First-principles data

orthorhombic CsAlGeSe3 (space group #63) by hybrid DFT (HSE06) -> calculated least direct gap 1.48 eV, calculated band gap with spin-orbit coupling 1.28 eV